PBEsol run on ordered Cd0.5Zn0.5Te (P-4m2) finished: unit cell volume = 123.0 Å³, number of atoms in the cell = 4, volume per atom = 30.74 Å³
LDA run on Cu5YTe (P4/mmm) finished: unit cell volume = 114.8 Å³, number of atoms in the cell = 7, volume per atom = 16.40 Å³
r2SCAN run on Ru4Mn2BaO11 (C2/c) finished: unit cell volume (72 atoms) = 810.7 Å³, volume per atom = 11.26 Å³
r2SCAN run on MgZrAgAu (F-43m) finished: unit cell volume (16 atoms) = 300.0 Å³, volume per atom = 18.75 Å³
r2SCAN run on Gd6PdAl2 (Immm) finished: unit cell volume = 998.6 Å³, number of formula units Z = 4
r2SCAN+rVV10 run on Li4MgSiTe4I2 (C222) finished: unit cell volume = 733.9 Å³, number of atoms in the cell = 24, volume per atom = 30.58 Å³
PET-OMAD-S (machine-learned potential) run on ordered Hg0.5Zn0.5Se (Pmn2_1) finished: unit cell volume (8 atoms) = 202.5 Å³
r2SCAN run on RuSrO3 (Pnma) finished: unit cell volume (20 atoms) = 242.7 Å³
PBEsol run on ilmenite-type SnMgO3 (R-3) finished: unit cell volume (hexagonal axes) = 340.5 Å³, number of atoms in the cell = 30, volume per atom = 11.35 Å³
PBEsol run on PbSr4O6 (R-3c) finished: unit cell volume (hexagonal axes, Z = 6) = 1046 Å³
vdW-DF-cx run on Al2MgZn2 (I4/mmm) finished: unit cell volume (Z = 2) = 176.4 Å³
r2SCAN+rVV10 run on weberite-type TaY3O7 (C222_1) finished: unit cell volume (Z = 4) = 579.0 Å³, volume per atom = 13.16 Å³
PBEsol run on Ru3YSi2 (P6/mmm) finished: unit cell volume = 94.20 Å³, number of formula units Z = 1
PET-OMAD-S (machine-learned potential) run on In2Ga3AuAs6 (P3m1) finished: unit cell volume (12 atoms) = 296.5 Å³, volume per atom = 24.71 Å³
r2SCAN+SOC run on ZrV2 (I4/mmm) finished: unit cell volume (Z = 2) = 99.47 Å³, volume per atom = 16.58 Å³
PET-MAD-S 1.6 (machine-learned potential) run on Hg2Cd3SeTe4 (Cm) finished: unit cell volume = 681.3 Å³, number of formula units Z = 2